Calculated properties

| crystal | symmetry | method | result |
|---|---|---|---|
| VCrMn | I4mm | r2SCAN + spin-orbit coupling | μ$_{orb}$ of V (spins ∥ c) -0.019 μ_B; local orbital moment on V for spin quantisation along the a axis -0.020 μ_B |
| TiFeNiSn | F$\bar{4}$3m, cubic | r2SCAN + spin-orbit coupling | μ$_{orb}$ of Ni (spins ∥ c) 0.012 μ_B; local orbital moment on Ni for spin quantisation along the a axis 0.004 μ_B |
| Fe$_{2}$Ir$_{3}$ | R$\bar{3}$m, rhombohedral | r2SCAN + spin-orbit coupling | μ$_{orb}$ of Fe (spins ∥ c) 0.085 μ_B |
| MgNiRh$_{4}$Ga$_{2}$ | P4/mmm, tetragonal | r2SCAN + spin-orbit coupling | μ$_{orb}$ of Ni (spins ∥ c) 0.088 μ_B; local orbital moment on Ni for spin quantisation along the a axis 0.088 μ_B |